Within PBE+U, Re2MnBa4O12 (space group No. 166) is found to have a conventional cell volume (hexagonal axes) of 823.1 Å³, a number of atoms in the cell of 57 and a volume per atom of 14.44 Å³.
Within r²SCAN, InCuAu4 (space group No. 65) is found to have a conventional cell volume (Z = 2) of 207.2 Å³ and a volume per atom of 17.26 Å³.